Simulation summary

1. monoclinic Ti8C2N3 (C2/m), external pressure of 3 GPa: DFT-r2SCAN a-axis length 10.45 Å, cell length b 6.020 Å, c lattice constant 5.150 Å, theoretical density 4.898 g cm⁻³, average nearest-neighbor distance 2.080 Å, distance from carbon to the closest atom in its first coordination shell 2.090 Å
2. alpha-AlH3, external pressure of 5 GPa: DFT-PBEsol a-axis length 4.156 Å, c lattice constant 11.54 Å, theoretical density 1.733 g cm⁻³, average nearest-neighbor distance 1.705 Å, distance from hydrogen to the closest atom in its first coordination shell 1.705 Å, largest H–ligand distance in the first coordination shell 1.705 Å [experiment: AlH3 (α, R-3c) at ambient pressure: a = 4.449, c = 11.804 Å, density = 1.477 g/cm³]
3. rhombohedral CrBr3: rVV10 a-axis length 6.396 Å, c lattice constant 18.209 Å [experiment: a = 6.26, c = 18.2 Å (BiI3 type, rhombohedral, hexagonal axes)]
4. hexagonal Ni2Ge (P63/mmc), Al replacing Ni (Al(Ni)) (14-fold site), 4.17% Al substitution: DFT-r2SCAN a-axis length 3.997 Å, c lattice constant 5.038 Å, ⟨dNN⟩ (dopant site, 14-fold coordination) 2.617 Å, volumetric strain based on volume per atom 0.972 %
5. BeCd4S5 (I-4): DFT-r2SCAN a-axis length 8.921 Å, c lattice constant 5.691 Å, theoretical density 4.538 g cm⁻³, average nearest-neighbor distance 2.333 Å, distance from beryllium to the closest atom in its first coordination shell 2.137 Å, largest Be–ligand distance in the first coordination shell 2.137 Å
6. Ta2WMo6, thin (100)-oriented layer, ≈12-Å-thick layer, indices in the ordered crystal's lattice basis: DFT-PBEsol a-axis length 4.463 Å, cell length b 5.245 Å, average nearest-neighbor distance 2.629 Å, separation of the outermost nuclei along the surface normal 11.02 Å
7. monoclinic MgCd2Te3 (Cc), uniaxial [010] strain of -0.5%: DFT-HSE06 a-axis length 8.010 Å, cell length b 13.78 Å, c lattice constant 8.016 Å, theoretical density 5.040 g cm⁻³, average nearest-neighbor distance 2.808 Å, distance from cadmium to the closest atom in its first coordination shell 2.839 Å
8. tetragonal ordered SrMg0.8Zn0.2 (P4/mmm), Ga replacing Zn (Ga(Zn)), 1 in every 4 substituted: DFT-r2SCAN a-axis length 4.057 Å, c lattice constant 21.36 Å, ⟨dNN⟩ (dopant site, 8-fold coordination) 3.391 Å, volumetric strain based on volume per atom 0.011 %
9. Au6Mn5 (Immm), at 4 GPa: DFT-PBEsol a-axis length 4.290 Å, cell length b 6.355 Å, c lattice constant 12.56 Å, theoretical density 14.12 g cm⁻³, average nearest-neighbor distance 2.633 Å, distance from gold to the closest atom in its first coordination shell 2.577 Å
10. trigonal NbSnPtS6 (P3m1), Cr replacing Pt (Cr(Pt)), 1 in every 4 substituted: r2SCAN+rVV10 a-axis length 3.521 Å, c lattice constant 17.10 Å, ⟨dNN⟩ (dopant site, 6-fold coordination) 2.401 Å, volumetric strain based on volume per atom -0.852 %
11. orthorhombic Hf2NbRh6Zn3 (Immm), uniaxial [010] strain of -0.75%: DFT-r2SCAN a-axis length 4.406 Å, cell length b 6.148 Å, c lattice constant 13.21 Å, theoretical density 11.72 g cm⁻³, average nearest-neighbor distance 2.666 Å, distance from rhodium to the closest atom in its first coordination shell 2.649 Å
12. Y3ZrIr8 (Cm), Sc substituting for Y (next to 12 Ir, 1 Y and 3 Zr), 1 in 9: DFT-PBEsol a-axis length 9.114 Å, cell length b 5.262 Å, c lattice constant 9.118 Å, ⟨dNN⟩ (dopant site, 16-fold coordination) 3.077 Å, volumetric strain based on volume per atom -0.520 %